Formula, Symmetry, Case, Theory, Result
Y2ScSbO7, Imma, at 300 K, r2SCAN, κL ∥ a (within one 100 nm grain) 2.1 W/m-K; κL ∥ b (within one 100 nm grain) 2.2 W/m-K; lattice contribution to the thermal conductivity along c within one grain of size 100 nm 1.9 W/m-K
AlCu2GaTe4, "I-4, tetragonal", p-type transport, HSE06 with spin–orbit coupling, maximum power factor divided by relaxation time at 300 K 5.3 ×10¹⁰ W/(m K² s); maximum power factor divided by relaxation time at 600 K 17 ×10¹⁰ W/(m K² s); maximum power factor divided by relaxation time at 900 K 35 ×10¹⁰ W/(m K² s)
β-molybdenum disilicide, "P6_222, hexagonal", under uniaxial strain of -0.5% in the [11-20] direction, PBEsol, median photon energy hν for optical transitions 2.990 eV; strain-induced change in total energy 0.439 meV per atom; uniaxial stress σ (positive in tension) -1.998 GPa
CuInGa, P42/mmc, -, r2SCAN, 3d-projected local density of states at the Fermi level per eV per copper atom 0.083; 5s-projected local density of states at the Fermi level per eV per indium atom 0.073; 5p-projected local density of states at the Fermi level per eV per indium atom 0.28; 4s-projected local density of states at the Fermi level per eV per gallium atom 0.090; 4p-projected local density of states at the Fermi level per eV per gallium atom 0.34